Simulation summary

r²SCAN with HSE06 band edges predicts that amorphous ZrO2 with an AuSb metal gate (remark: a learned potential made the glass; doubtful) has a hole barrier height of 3.23 eV.
r²SCAN with HSE06 band edges predicts that amorphous Al2O3 with a Cd3Pb metal gate (remark: a learned potential made the glass; doubtful) has a hole barrier height of 4.431 eV.